Calculated properties

tetragonal La₂Cu₂O₂TeS (P4mm, #99), N atom occupying a S lattice site (N_S)
functional: DD-RSH-CAM
remark: further charges may be stable
(−/0) defect level above the top of the valence band: 0.65 eV
(−/0) defect level below the bottom of the conduction band: 1.94 eV

rhombohedral Ba₂MgB₆O₁₂ (R3̄, #148), Be atom occupying a B lattice site (Be_B)
functional: r2SCAN with HSE06 band edges
remark: further charges may be stable
(−/0) defect level above the top of the valence band: 1.70 eV
(−/0) defect level below the bottom of the conduction band: 5.49 eV

bixbyite diindium trioxide, Mg–N complex (Mg_In–N_O)
functional: HSE06
(+/2+) defect level above the top of the valence band: 1.95 eV
(+/2+) defect level below the bottom of the conduction band: 0.65 eV
(−/+) defect level above the top of the valence band: 2.35 eV
(−/+) defect level below the bottom of the conduction band: 0.25 eV

orthorhombic CaNb₂O₄ (Pbcm, #57), missing O atom (V_O), 4d site at (0.49, 0.64, 0.25)
functional: HSE06
(−/0) defect level above the top of the valence band: 1.40 eV
(−/0) defect level below the bottom of the conduction band: 0.68 eV
(2−/−) defect level above the top of the valence band: 2.02 eV
(2−/−) defect level below the bottom of the conduction band: 0.05 eV

zincblende gallium monoarsenide (F4̄3m, #216), C–Ga complex (C_As–Ga_As)
functional: r²SCAN
(0/+) defect level above the top of the valence band: -0.05 eV
(−/0) defect level above the top of the valence band: 0.18 eV
(2−/−) defect level above the top of the valence band: 0.52 eV
(3−/2−) defect level above the top of the valence band: 0.88 eV

β-Ga2O3 (C2/m), Fe on Ga's site, site 4i at 0.34 0 0.19
functional: r2SCAN with HSE06 band edges
(+/2+) defect level above the top of the valence band: 0.81 eV
(+/2+) defect level below the bottom of the conduction band: 3.37 eV
(0/+) defect level above the top of the valence band: 1.36 eV
(0/+) defect level below the bottom of the conduction band: 2.82 eV
(−/0) defect level above the top of the valence band: 3.99 eV
(−/0) defect level below the bottom of the conduction band: 0.19 eV
observed: Ga2O3 (β, C2/m): defect level below the conduction band = 0.8 eV (for Fe, deep acceptor, mainly on octahedral Ga(II) site)

tetragonal ordered CdSn₀.₅Si₀.₅As₂ (I4̄, #82), Sb atom occupying a Sn lattice site (Sb_Sn)
functional: DD-RSH-CAM
(0/+) defect level above the top of the valence band: 0.98 eV
(0/+) defect level below the bottom of the conduction band: 0.00 eV

monoclinic Sr₂GaGeN (P2₁/m, #11), Gd atom occupying a Sr lattice site (Gd_Sr), Wyckoff position 2e at (0.2, 0.25, 0.97)
functional: HSE06
remark: 4f levels left out
(0/+) defect level above the top of the valence band: 0.47 eV
(0/+) defect level below the bottom of the conduction band: 0.02 eV

double perovskite Ba₂MgMoO₆, missing Mo atom (V_Mo)
functional: DD-RSH-CAM
(3+/4+) defect level above the top of the valence band: 0.32 eV
(3+/4+) defect level below the bottom of the conduction band: 4.17 eV
(6−/2−) defect level above the top of the valence band: 3.41 eV
(6−/2−) defect level below the bottom of the conduction band: 1.08 eV

orthorhombic dilithium oxide (Li₂O) (Pnma, #62), S atom occupying an O lattice site (S_O)
functional: r2SCAN with HSE06 band edges
remark: further charges may be stable
(0/+) defect level above the top of the valence band: 1.12 eV
(0/+) defect level below the bottom of the conduction band: 6.37 eV
(−/0) defect level above the top of the valence band: 7.12 eV
(2−/−) defect level above the top of the valence band: 7.31 eV

monoclinic Cd₃Te₂Se (Cc, #9), H interstitial defect (Hᵢ)
functional: HSE06
remark: further charges may be stable
(−/+) defect level above the top of the valence band: 1.37 eV
(−/+) defect level below the bottom of the conduction band: 0.10 eV

stannite Cu₂HgGeS₄ (I4̄2m, #121), missing Cu atom (V_Cu)
functional: r2SCAN with HSE06 band edges
(−/0) defect level above the top of the valence band: 0.04 eV
(−/0) defect level below the bottom of the conduction band: 1.05 eV